compound; space group; theory; result
orthorhombic intermetallic EuRhGa₂; Cmcm, no. 63; r2SCAN; volume of the conventional unit cell (Z = 4) 316.6 Å³
A-site-ordered perovskite Cr₄Cu₃YO₁₂; -; r2SCAN+U; volume of the conventional unit cell (40 atoms) 382.8 Å³
tetragonal Ni₂NbGe₂ (nickel niobium germanide); I4/mmm, no. 139; vdW-DF2; volume of the conventional unit cell (Z = 2) 154.0 Å³
trigonal SrHfS₃ (strontium hafnium sulfide); P3m1, no. 156; PBEsol; "volume of the conventional unit cell (5 atoms) 113.8 Å³; volume per atom 22.75 Å³"
Zr5B6; Cmmm; r2SCAN; volume of the conventional unit cell (Z = 2) 278.3 Å³
monoclinic BaCaSn₂Te₄ (barium calcium tin telluride); P2/m, no. 10; mBEEF; "volume of the conventional unit cell 286.5 Å³; number of formula units Z 1"
monoclinic YCuS₂ (yttrium copper sulfide); C2/m, no. 12; HSE06; "volume of the conventional unit cell (Z = 4) 333.1 Å³; volume per atom 20.82 Å³"
SrMgH4; P4/mmm; PBE; "volume of the conventional unit cell 75.33 Å³; number of atoms in the cell 6"
tetragonal V₂NiB₂ (vanadium nickel boride); P4/mbm, no. 127; r2SCAN; "volume of the conventional unit cell (10 atoms) 92.60 Å³; volume per atom 9.260 Å³"
tetragonal InGaPAs; I4̄m2, no. 119; HSE06; "volume of the conventional unit cell 777.8 Å³; number of formula units Z 8; volume per atom 24.31 Å³"
PdTe5; P2/m; r2SCAN+SOC; "volume of the conventional unit cell 178.8 Å³; number of atoms in the cell 6; volume per atom 29.80 Å³"
hexagonal intermetallic LiSc₂Al₃; P6₃/mmc, no. 194; PBE; "volume of the conventional unit cell 217.9 Å³; number of formula units Z 2"
trigonal Ga₄Se₃S; P3m1, no. 156; SevenNet-0+D3(BJ) (machine-learned potential); "volume of the conventional unit cell 192.0 Å³; number of atoms in the cell 8"
monoclinic C₁₀H₁₀Cl₆IN₂P; C2/m, no. 12; rVV10; volume of the conventional unit cell (60 atoms) 876.2 Å³
L1₂-ordered AgPt₃; -; vdW-DF3-opt2; "volume of the conventional unit cell 62.57 Å³; number of formula units Z 1"
YCo2Si2; C2/m; r2SCAN; "volume of the conventional unit cell (Z = 4) 291.0 Å³; volume per atom 14.55 Å³"